Simulation summary

HSE06+BSE gives Rb2CsYF6 (Fm-3m) an Eb^exc of the direct-exciton ground state of 1.375 eV, a lowest optically allowed excitonic transition energy of 6.004 eV, a strong-absorption onset (α = 10 μm⁻¹) of 5.866 eV, a reflectance (589 nm) of 3.693 % and a refractive index at 589 nm of 1.476.
r²SCAN+U gives CsNiInF6 (Imma) an E_form of -2.75 eV/atom.
PET-OMat-S (machine-learned potential) gives BaScAu2 (P4/mmm) an arithmetic mean of the Voigt and Reuss shear moduli of 21.49 GPa, a modulus of elasticity (Hill average) of 57.36 GPa, a single-crystal elastic constant C11 of 77.12 GPa, a single-crystal elastic constant C12 of 42.41 GPa, a single-crystal elastic constant C13 of 45.24 GPa and a single-crystal elastic constant C33 of 105.9 GPa.
bond-order (force field) predicts that CdSe (P42/mnm) (+2.4% shear strain between [110] and [001]) has a strain-induced change in total energy of 0.808 meV/atom and a σ_shear of 0.368 GPa.
DFT-HSE06 gives SnGe4S4Te(11-20) (R3m) (3.9 Å thick film) a valence band maximum below the vacuum level of 5.33 eV.
DFT-r2SCAN gives an Al substitutional on Zn (AlZn) in a-ZnSnO3 (site-mean value, Fermi energy at the valence band edge, chemical potentials from face-centered cubic aluminum and hexagonal close-packed zinc) (remark: the same calculation in HSE06 failed its lab check; a learned potential made the glass) a formation energy E^f[X^q] at q = +1 of -5.06 eV.
DFT-r2SCAN predicts that Mg2In (Immm) has an imaginary part of the interband dielectric function at 3 eV of 5.1 and an imaginary part of the interband dielectric function at 5 eV of 0.87.
DFT-r2SCAN gives Sr2ScNi3As4 (P-4m2) a bare conduction-electron plasma energy Ep of 2.73 eV, a lowest of the three principal unscreened plasma energies of 1.09 eV, a lowest-energy plasmon of 15.20 eV, a solar absorptance of an opaque sample of 56 %, a visible light transmittance of a 10 nm film of 42 % and a width of the photon-energy range with hyperbolic dispersion of 0.00 eV.
DFT-r2SCAN gives CsH3As4O12 (P1) a Cs 5p orbital occupancy per atom of 6.0, a barycentre of the filled part of the Cs 5p band referenced to the valence band edge Ev of -4.82 eV, a H 1s orbital occupancy per atom of 0.3, a barycentre of the filled part of the H 1s band referenced to the valence band edge Ev of -6.28 eV, an As 4s orbital occupancy per atom of 0.6 and a barycentre of the filled part of the As 4s band referenced to the valence band edge Ev of -9.47 eV.
DFT-r2SCAN gives Zr4Ru3Cu (Pmmm) an avg. Bader vol. (Zr) of 13.6 Å^3, an avg. Bader vol. (Ru) of 22.1 Å^3 and an avg. Bader vol. (Cu) of 17.6 Å^3.
DFT-r2SCAN predicts that Sr2ScPt3Ge4 (P-4m2) has a nearest-neighbour Pt–Ge distance of 2.52 angstrom, a nearest-neighbour Sc–Ge distance of 2.70 angstrom and a nearest-neighbour Sr–Ge distance of 3.31 angstrom.
DFT-r2SCAN predicts that RbCuCl3(100) (C2/c) (terminated by RbCl over Cl) has an outward displacement of the outermost Cl atoms relative to the slab centre of 0.00 angstrom and an outward displacement of the outermost Rb atoms relative to the slab centre of -0.29 angstrom.